Q: What does r²SCAN give for CoSO4 (Cmcm)?
A: The unit cell volume (Z = 4) is 266.3 Å³ and the volume per atom is 11.10 Å³.

Q: What does LAK give for Bi2O2S (P-3m1)?
A: The cell volume (Z = 1) is 95.90 Å³ and the volume per atom is 19.18 Å³.

Q: What does r²SCAN give for Cd2 Zn3 (P-3m1)?
A: The cell volume V (5 atoms) is 95.69 Å³ and the volume per atom is 19.14 Å³.

Q: What does r²SCAN give for Ca1 Li1 P1 (Pnma)?
A: The unit cell volume (Z = 4) is 228.0 Å³.

Q: What does GFN1-xTB (tight binding) give for Al2 As3 In2 N1 (R3m)?
A: The conventional cell volume (hexagonal axes, 24 atoms) is 522.4 Å³.

Q: What does r²SCAN give for Sc8 Se3 Si4 Te1 (R-3m)?
A: The unit-cell volume (hexagonal axes) is 1023 Å³ and the number of formula units Z is 3.

Q: What does r2SCAN+rVV10 give for Cd1 I4 Rb1 Tl1 (P2_1/m)?
A: The unit cell volume is 591.9 Å³ and the number of formula units Z is 2.

Task: estimate the GGA-PBE result for NbLi (Pm-3m).
Answer: unit-cell volume 30.82 Å³, number of formula units Z 1 and volume per atom 15.41 Å³

Task: estimate the WC result for wurtzite GaN (P63mc).
Answer: unit-cell volume 46.10 Å³ and number of atoms in the cell 4

Q: What does r²SCAN give for Ca3 Cu2 Y5 Zn2 (P4/mmm)?
A: The volume of the conventional unit cell is 325.2 Å³ and the number of atoms in the cell is 12.

Q: What does r2SCAN+rVV10 give for Cu1 In2 Sc1 (I4/mmm)?
A: The cell volume is 305.9 Å³, the number of atoms in the cell is 16 and the volume per atom is 19.12 Å³.

Task: estimate the r2SCAN+rVV10 result for C34H31NO2 (P1).
Answer: cell volume V 597.0 Å³ and number of atoms in the cell 68

Q: What does PET-MAD-S 1.6+D3(BJ) (machine-learned potential) give for At2 Cl1 La1 (R3m)?
A: The volume of the conventional unit cell (hexagonal axes) is 473.9 Å³, the number of formula units Z is 3 and the volume per atom is 39.49 Å³.

Q: What does PBE+U give for Rb2Co3CrF12 (C2/m)?
A: The conventional cell volume (Z = 2) is 565.9 Å³.

Q: What does r²SCAN give for La4Ir6O19 (I23)?
A: The volume of the unit cell is 744.7 Å³ and the number of formula units Z is 2.

Task: estimate the SOGGA result for Ba2 Mn1 O4 S2 U1 (I4/mmm).
Answer: volume of the conventional unit cell (Z = 2) 366.8 Å³